Simulation summary

[r²SCAN+D3(BJ)-ATM] ZrTa3C4 (Pm-3m): unit-cell volume = 91.59 Å³, number of formula units Z = 1
[MACE-MPA-0 (machine-learned potential)] Ni4MgS6 (R-3): unit cell volume (hexagonal axes) = 495.5 Å³, number of formula units Z = 3
[MACE-MPA-0 (machine-learned potential)] VNbC (P3m1): unit cell volume = 37.76 Å³, number of formula units Z = 1
[SevenNet-l3i5 (machine-learned potential)] wurtzite InN (P63mc): unit-cell volume = 64.45 Å³, number of atoms in the cell = 4
[optB86b-vdW] indium titanate (C2/m): volume of the conventional unit cell = 215.8 Å³, number of atoms in the cell = 16
[PBEsol] MoZrN2 (P312): conventional cell volume (Z = 3) = 130.2 Å³
[PBEsol] SrHfSe3 (P-1): unit-cell volume (10 atoms) = 268.3 Å³, volume per atom = 26.83 Å³
[r²SCAN] GaRhHf (P-62m): unit-cell volume (9 atoms) = 148.6 Å³
[MACE-MPA-0 (machine-learned potential)] ZrTiO4 (Pmc21) (remark: doubtful): unit cell volume (12 atoms) = 234.1 Å³
[r²SCAN] Al10Ru2Yb (Cmcm): conventional cell volume = 833.6 Å³, number of atoms in the cell = 52, volume per atom = 16.03 Å³
[PBE] NaSr (Cmcm): unit cell volume = 373.8 Å³, number of atoms in the cell = 8, volume per atom = 46.72 Å³
[r²SCAN] CuMnLaGe2 (I-4m2): cell volume (Z = 2) = 189.4 Å³
[r²SCAN+U] GdAlWO6 (Pna21): volume of the unit cell (36 atoms) = 403.6 Å³
[r²SCAN+rVV10] Heusler AlNi2Hf (Fm-3m): unit cell volume = 218.2 Å³, number of atoms in the cell = 16
[optPBE-vdW] In4GaPAs4 (Imm2): volume of the conventional unit cell = 562.4 Å³, number of atoms in the cell = 20
[r²SCAN+rVV10] Sn2ScCsO6 (C2/m): cell volume = 617.2 Å³, number of formula units Z = 4